DFT results

At the HSE06 level, cooperite (platinum monosulfide) (-1% uniaxial strain along [100]) shows a lowest zone-center optical phonon frequency (negative if imaginary) of 112.7 cm^-1. At the PBEsol level, Sc$_{2}$SnN [R$\bar{3}$m] shows a stiffness matrix element C13 of 55.48 GPa, a stiffness matrix element C33 of 226.8 GPa, a stiffness matrix element C44 of 62.85 GPa, a Poisson's ratio (Hill) of 0.235, a polycrystalline P-wave velocity of 6.209 km s⁻¹ and a polycrystalline shear wave velocity of 3.652 km s⁻¹. At the PET-OMat-S (machine-learned potential) level, B1 thallous chloride (+1% biaxial strain in the (110) plane) shows a lowest zone-center optical phonon frequency (negative if imaginary) of 52.86 cm^-1. At the HSE06+SOC level, conduction electrons in Bi$_{6}$MoO$_{12}$ [R$\bar{3}$] shows a Seebeck coefficient S at room temperature and doping concentration 1e+18 cm⁻³ of -500 μV K⁻¹, a Seebeck coefficient S at room temperature and doping concentration 1e+19 cm⁻³ of -308 μV K⁻¹, a Seebeck coefficient S at room temperature and doping concentration 1e+20 cm⁻³ of -163 μV K⁻¹ and a Seebeck coefficient S at room temperature and doping concentration 1e+21 cm⁻³ of -90 μV K⁻¹. According to r2SCAN+rVV10, C$_{16}$H$_{10}$ [P2$_{1}$/c] has an energy above the ground-state hull of 300 meV per atom, an E$_{coh}$ per atom of 5.47 eV/atom and a crystal density of 1.26 g cm⁻³. According to HSE06+BSE, HfTiGe$_{2}$O$_{8}$ [I$\bar{4}$] has a binding energy E$_{b}$ of the lowest-energy direct exciton of 0.786 eV, an energy of the lowest optically active exciton of 3.547 eV, a reflectance at 589 nm of 15.22 % and a real part of the complex refractive index at 589 nm of 2.279. According to r2SCAN, Ba$_{5}$Sn$_{4}$O$_{13}$ [P4/mmm] has a G of 81 GPa and a Young's modulus of 203 GPa. According to HSE06, ordered Cd$_{0.75}$Zn$_{0.25}$Pt [I4/mmm] has a volume of 16 Å³ per atom.